DFT results

| formula | symmetry | theory | result |
|---|---|---|---|
| Hf2Se4I3Br | No. 1 | HSE06+D3(BJ) | unit cell volume 291.3 Å³; number of formula units Z 1 |
| ZrS | No. 129 | LDA | volume of the conventional unit cell (4 atoms) 67.82 Å³ |
| ScPd3Ge | No. 11 | r2SCAN | unit-cell volume 162.2 Å³; number of formula units Z 2; volume per atom 16.22 Å³ |
| Y4Mo2Ga3C3 | No. 15 | r2SCAN | cell volume 833.3 Å³; number of atoms in the cell 48 |
| w-BN | P63mc | PET-OMAD-S (machine-learned potential) | unit cell volume 23.50 Å³; number of formula units Z 2 |
| LiNbO3-type MgTiO3 | R3c | rigid-ion Morse (force field) | cell volume V (hexagonal axes, Z = 6) 308.6 Å³; volume per atom 10.29 Å³ |
| UReB3 | No. 194 | PBE | unit-cell volume 113.8 Å³; number of atoms in the cell 10 |
| Ni5CuAl4 | P4/mmm | N12 | unit cell volume 114.3 Å³; number of atoms in the cell 10 |